{"formula": "WIr2Ni intermetallic", "sg": "P4/mmm, no. 123", "xc": "HSE", "unit cell volume [Å³]": 54.22, "number of atoms in the cell": 4}
{"formula": "SrLaFeTcO6", "sg": "Pc", "xc": "r²SCAN", "unit cell volume [Å³]": 246.0, "number of atoms in the cell": 20}